First-principles data

Formula; Space group; Method; Remark; Result
Cs3Ni2O4; F222; r²SCAN; -; total spin moment 0.24 μB/formula unit
NbSe2Br2; P-1; r2SCAN+rVV10; -; total spin moment 0.00 μB per formula unit
Ag2CeMg4Pt; R-3m; GGA-PBEsol; another spin order may be lower; magnetic moment 1.00 μB/formula unit
Co3Nb2Pt2; C2/m; r²SCAN; -; magnetic moment 2.74 μB per formula unit
CuO5PTh3; P3m1; r²SCAN; -; magnetic moment 0.00 μB/formula unit
FeGe4Ir2; C2/m; r²SCAN; -; M_tot per f.u. 0.00 Bohr magnetons
GeNi5; C2/m; r²SCAN; -; net moment 1.9 μB/formula unit
O6PaScSr2; I4/m; r²SCAN; -; magnetic moment 0.00 μB per formula unit
C6H16Cl2CuN8O2S2; P2_1/c; r2SCAN+rVV10; -; M_tot 1.00 μB per formula unit
Co3GeNb2; P6_3/mmc; r²SCAN; -; total spin moment 6.39 μB/formula unit
Ac2O7Si2; Pnma; r²SCAN; -; total spin moment per formula unit 0.00 μB
I2Lu2Si; R-3m; r2SCAN+rVV10; -; total magnetic moment 0.00 μB/formula unit